crystal & symmetry & system & method & remark & result \\
\hline
Ca2LaNbO6 & Pc & Mg on La's site, in the growth that favours it most & r2SCAN with HSE06 band edges & - & E_f(q = +1, E_F = E_VBM) 1.82 eV; E_f(q = 0, E_F = E_VBM) 2.15 eV; E_f(q = -1, E_F = E_VBM) 3.25 eV \\
CuMg2GaSe4 & I-42m & Zn on Cu's site, in the growth that favours it most & r2SCAN with HSE06 band edges & further charges may be stable & E_f(q = +1, E_F = E_VBM) -0.97 eV; E_f(q = -1, E_F = E_VBM) 3.81 eV \\
α-zinc pyrovanadate & - & N atom occupying an O lattice site, at (0.22, 0.27, 0.36), Wyckoff 8f, defect E_form minimized over allowed chemical potentials & r2SCAN with HSE06 band edges & - & E_f(q = +1, E_F = E_VBM) 2.49 eV; E_f(q = 0, E_F = E_VBM) 3.53 eV; E_f(q = -1, E_F = E_VBM) 5.46 eV \\
YAuS₂ (yttrium gold sulfide) & R3̄m, No. 166 & Mg atom occupying an Y lattice site, growth conditions giving the lowest defect formation energy & r2SCAN+rVV10 with HSE06 band edges & - & E_f(q = 0, E_F = E_VBM) 1.38 eV; E_f(q = -1, E_F = E_VBM) 1.46 eV \\